Computed values

formula; symmetry; functional; ΔHf [eV per atom]
TlMnAlF6; P312; r2SCAN+U; -3.14
HfNbWO6(AsO4); P2; r2SCAN+rVV10; -2.47
Ba2Nb2O7; C2/m; BEEF-vdW; -3.01
Y6InAgZn4; I4/mmm; HSE06; -0.44